1. ordered Mg0.5Hg0.5Se (P-4m2, no. 115), Hg monovacancy: r2SCAN+rVV10 with HSE06 band edges (remark: further charges may be stable) zero-phonon line for electron capture in charge state -1 0.62 eV, Franck-Condon shift dFC for capture of an electron by a center of charge -1 0.52 eV, mean phonon energy ħω for electron capture at q = -1 20 meV, HR factor S, lower limit (e⁻ capture, charge state -1) 26.0, classical barrier height Eb for radiationless electron capture at defect charge -1 0.01 eV
2. K2NaNpO4 (P2/m, no. 10): r2SCAN+U E_VBM − E_VBM(opposite spin) 1.25 eV, spin splitting between the conduction band edges 0.48 eV
3. Rb2HgZnF6 (Fm-3m, no. 225): HSE06+BSE refractive index at λ = 589 nm from the Bethe–Salpeter equation 1.666
4. ScSiSe3 (R-3, no. 148), freestanding sheet, N = 4 layers: DFT-LDA computed min. direct gap 1.271 eV
5. Mo2CGe (R3m, no. 160): r2SCAN meta-GGA density of states within about 0.2 eV of the Fermi energy 0.557 states/eV per atom, average vF 4.680 10⁵ m/s, Drude plasma energy ħω_p averaged over directions 5.332 eV, in-plane Drude plasma frequency 5.641 eV, Drude ħω_p (c-axis component) 4.654 eV, product of resistivity and electron mean free path, averaged over directions 9.487 10⁻¹⁶ Ω m²
6. Ta2NbMoSe8 (Imm2, no. 44): r2SCAN+rVV10 lattice parameter a 3.422 Å, unit-cell edge length b 25.93 Å, unit cell dimension c 5.931 Å
7. ThFe4P12 (Im-3, no. 204), hole transport: r2SCAN + SOC (remark: The undoped crystal's own electrons and holes change the coefficient by 10 μV/K or more up to 10¹⁸ per cm³ at 900 K, and the second set's often at heavier doping and lower temperature too. Those values hang on the gap, and on giving electrons and holes the same relaxation time. r2SCAN usually makes a gap too narrow. HSE06 gives these bands a gap of 1.05 eV) Seebeck coefficient S at T = 300 K and doping concentration 1e+18 cm⁻³ 342 μV K⁻¹, Seebeck coefficient S at T = 300 K and doping concentration 1e+19 cm⁻³ 160 μV K⁻¹, Seebeck coefficient S at T = 300 K and doping concentration 1e+20 cm⁻³ 48 μV K⁻¹
8. Ta2CoB2 (P4/mbm, no. 127): r2SCAN meta-GGA B–B nearest-neighbor distance 1.80 Å, Co–B nearest-neighbor distance 2.36 Å, Ta–B nearest-neighbor distance 2.39 Å
9. SrLaCuGa (F-43m, no. 216): PET-MAD-S 1.6 (machine-learned potential) (remark: without LO-TO splitting) highest phonon wavenumber at q = 0 (without LO–TO splitting) 136 1/cm
10. O60La20Al20 glass, Si substitutional on O, avg. over sites: HSE06 hybrid DFT (remark: this method missed its lab check; a learned potential made the glass; only 3 of 6 sites gave a value) Et − EV, vertical transition +2 → +1 5.22 eV, vertical charge transition level below the CBM, charge +2 to +1 0.06 eV, Et − EV, vertical transition +1 → 0 4.50 eV, vertical charge transition level below the CBM, charge +1 to 0 0.74 eV
11. LT-TiPtGe, (001) in-plane biaxial strain of -0.8%: RS-DDH computed energy band gap 1.23 eV
12. TiOCl (Pmmn, no. 59): vdW-DF2 E_form -2.61 eV per atom; vs experimental value: formation enthalpy -180 kcal/mol, or -2.6 eV/atom (298 K)
13. Sc4MgSb5 (Immm, no. 71): r2SCAN+rVV10 unscreened Drude ħω_p 2.57 eV, smallest principal value of unscreened ħω_p 1.94 eV, lowest plasmon excitation energy 15.42 eV, absorptance averaged over the solar spectrum in the opaque limit 55 %, luminous transmittance of a 10 nm thick film 28 %, width of the hyperbolic frequency range 0.00 eV
14. K2AgMgBr5 (Cmc21, no. 36): r2SCAN+rVV10 shifted to the HSE06 gap index of refraction for a-polarized light (589 nm) 1.84, b-axis refractive index at 589 nm 1.83, refractive index at 589 nm for light polarized along c 1.82
15. TiMoMn4 (F-43m, no. 216): r2SCAN meta-GGA (remark: metallic, and in good metals electrons carry most of the heat) ratio of bulk modulus to shear modulus 1.24, longitudinal sound velocity 5.43 km/s, sound velocity vT (shear mode) 3.39 km/s, Debye velocity 3.73 km/s, θD 461 K, κph,min 1.2 W/(m K)
16. V6NiPt3 (Amm2, no. 38): GGA-PBEsol atomic volume 13.3 A^3/atom